DFT results

We ran DFT (r2SCAN) on HoNiBi (F-43m) and found that its optical dielectric constant is 19.9, its ionic contribution to the dielectric constant is 2.86, its refractive index n is 4.46, its birefringence magnitude is 0.000, its sub-gap reflectivity R is 0.401 and its electronic contribution to the polarizability is 13.5 Å³ per formula unit.

When the Ca-Ag-Zn-In compound CaAg2ZnIn (Imm2, No. 44) is calculated with DFT (r2SCAN), the imaginary part of the interband dielectric function at 0.5 eV is 62, the imaginary part of the interband dielectric function at 0.75 eV is 46, the imaginary part of the interband dielectric function at 1 eV is 25, the imaginary part of the interband dielectric function at 1.25 eV is 17, the imaginary part of the interband dielectric function at 1.5 eV is 25 and the imaginary part of the interband dielectric function at 2 eV is 12.

When Na5MnS4 (sodium manganese sulfide) (Pmmn, No. 59) is calculated with DFT (r2SCAN), the Mn–S nearest-neighbor distance is 2.32 Å and the Na–S nearest-neighbor distance is 2.74 Å.

We ran DFT (r2SCAN) on the V-Cr-Rh compound V6Cr5Rh (Immm, No. 71) and found that its V–Cr nearest-neighbor distance is 2.52 Å and its V–Rh nearest-neighbor distance is 2.59 Å.

When a-Al22.7Hf18.6O34.1N24.7 is calculated with r2SCAN+rVV10 (remark: a learned potential made the glass), the average Z*(Al) is 2.84 e, the average Z*(Hf) is 4.61 e, the average Z*(N) is -2.85 e and the average Z*(O) is -2.35 e.

When Sm on Pb's site in PbUO4 (Pbcm) (in the growth that favours it most) is calculated with r2SCAN with HSE06 band edges (remark: further charges may be stable), the formation energy for E_F in the middle of the band gap is 0.44 eV.

When the La-Ni-Ir-Au compound La8NiIr3Au4 (R-3m, No. 166) is calculated with DFT (r2SCAN), the ρλ figure of merit along the worst transport axis is 26.0 ×10⁻¹⁶ Ω m².

We ran r2SCAN + SOC on the Sc-Ru-Ga compound Sc2Ru3Ga (R-3m, No. 166) and found that its orbital magnetic moment of scandium with spins along c is -0.004 μ_B and its orbital magnetic moment of gallium with spins along c is 0.002 μ_B.

We ran DFT (r2SCAN) on YNiP (yttrium nickel phosphide) (P6_3/mmc, No. 194) and found that its Y-projected mean phonon frequency is 142 1/cm, its Ni-projected mean phonon frequency is 184 1/cm and its P-projected mean phonon frequency is 290 1/cm.

When ordered In0.5Ga0.5Te (P3m1, No. 156) is calculated with DFT-LDA, the formation energy per atom is -0.3 eV atom⁻¹.

We ran DFT (r2SCAN) on ytterbium (Fm-3m, No. 225) and found that its plasma energy is 1.83 eV, its r.m.s. Fermi speed is 2.53 ×10⁵ m/s and its product of electrical resistivity ρ and carrier mean free path λ is 43.8 ×10⁻¹⁶ Ω m².

We ran vdW-DF-C09 on LuCuO2 (lutetium copper oxide) (R-3m, No. 166) and found that its polycrystalline shear modulus in the Voigt-Reuss-Hill approximation is 33.59 GPa, its Hill-averaged Young's modulus is 92.91 GPa, its single-crystal elastic constant C11 is 193.7 GPa, its single-crystal elastic constant C12 is 67.77 GPa and its single-crystal elastic constant C13 is 100.0 GPa.

We ran r2SCAN+rVV10 on the La-Co-Bi compound La3CoBi (Pm, No. 6) and found that its La 5d projected DOS at the Fermi level (states/eV per La atom) is 0.61, its La 4f projected DOS at the Fermi level (states/eV per La atom) is 0.067, its Co 3d projected DOS at the Fermi level (states/eV per Co atom) is 0.47, its Bi 6s projected DOS at the Fermi level (states/eV per Bi atom) is 0.012 and its Bi 6p projected DOS at the Fermi level (states/eV per Bi atom) is 0.076.

We ran DFT (r2SCAN) on AsOSbSr4 (I4mm, No. 107) and found that its powder SHG coefficient is 4.85 pm/V, its d_max for E(2ω) ∥ E(ω) is 6.20 pm/V and its Miller's ratio is 0.024 pm/V.

We ran HSE06+D3 on ClO8Pb2Se2V (P2_1, No. 4) and found that its theoretical direct gap E_g^dir is 2.64 eV.

We ran DFT (r2SCAN) on Hf2TiNi4As4 (hafnium titanium nickel arsenide) (Pm, No. 6) and found that its mean atomic volume is 15 Å³ per atom.

We ran PET-OMat-S (machine-learned potential) on BaScSe2 (barium scandium selenide) (R-3m, No. 166) and found that its incompressibility is 53 GPa.

When Se on Cl's site in Hg2P3Cl (C2/c) is calculated with r2SCAN with HSE06 band edges, the number of unpaired electrons (q = +1) is 0.00, the number of unpaired electrons (q = 0) is 1 and the number of unpaired electrons (q = -1) is 0.00.

When the (0001) surface of Y10In3Sn3 (P-62m) (ending in half a plane of Y over Y3In3) is calculated with DFT (r2SCAN), the workfunction is 3.1 eV.

We ran r2SCAN+rVV10 on C12H13NO4 (P-1, No. 2) and found that its incompressibility is 12 GPa.

We ran DFT (r2SCAN) on the Nb-Pt-Al compound Nb3Pt4Al2 (C2/m, No. 12) and found that its N(E_F) is 0.34 per eV per atom.

When ordered Mg0.5Cd0.5Te (Pmn2_1, No. 31) is calculated with r2SCAN+rVV10, the Cd 4d orbital occupancy per atom is 10, the normalized first moment of the occupied Cd 4d projected density of states about the VBM is -8.08 eV, the Te 5s orbital occupancy per atom is 1.9, the normalized first moment of the occupied Te 5s projected density of states about the VBM is -10.50 eV, the Te 5p orbital occupancy per atom is 5.2 and the normalized first moment of the occupied Te 5p projected density of states about the VBM is -1.76 eV.

We ran DFT (r2SCAN) on the Cu-Zn-In compound Cu6ZnIn (P-6m2, No. 187) and found that its mean atomic volume is 13 Å³ per atom.

We ran SevenNet-0 (machine-learned potential) on HfTiN2O (I4mm) and found that its mean atomic volume is 16 Å³ per atom.